Calculated properties

SevenNet-l3i5 (machine-learned potential) predicts that Sc6Cu2ZnAg3 [I4mm, no. 107] has a stiffness matrix element C44 of 28.52 GPa, a Hill-averaged Poisson ratio of 0.360, a longitudinal sound velocity v_l (polycrystalline) of 4.364 km s⁻¹, a polycrystalline shear wave velocity of 2.038 km s⁻¹ and an elastic Debye temperature θ_D of 255.4 K.
MACE-MPA-0 (machine-learned potential) predicts that Pd2B [P63/mmc] has a stiffness matrix element C44 of 23.68 GPa, a Hill-averaged Poisson ratio of 0.388, a longitudinal sound velocity v_l (polycrystalline) of 4.446 km s⁻¹, a polycrystalline shear wave velocity of 1.901 km s⁻¹ and an elastic Debye temperature θ_D of 272.7 K.
SevenNet-l3i5 (machine-learned potential) predicts that MnRu2PdCo2 [P4mm, no. 99] (remark: not the ground state) has a stiffness matrix element C44 of 120.6 GPa, a Hill-averaged Poisson ratio of 0.230, a longitudinal sound velocity v_l (polycrystalline) of 4.921 km s⁻¹, a polycrystalline shear wave velocity of 2.914 km s⁻¹ and an elastic Debye temperature θ_D of 414.5 K.
PET-MAD-S 1.6 (machine-learned potential) gives AgCuIn2S4 [I-42m, no. 121] a stiffness matrix element C44 of 26.02 GPa, a Hill-averaged Poisson ratio of 0.370, a longitudinal sound velocity v_l (polycrystalline) of 4.260 km s⁻¹, a polycrystalline shear wave velocity of 1.934 km s⁻¹ and an elastic Debye temperature θ_D of 228.9 K.
PET-MAD-S 1.6 (machine-learned potential) predicts that FrBiBr6 [R-3, no. 148] has a stiffness matrix element C44 of 4.39 GPa, a Hill-averaged Poisson ratio of 0.343, a longitudinal sound velocity v_l (polycrystalline) of 2.099 km s⁻¹, a polycrystalline shear wave velocity of 1.027 km s⁻¹ and an elastic Debye temperature θ_D of 104.4 K.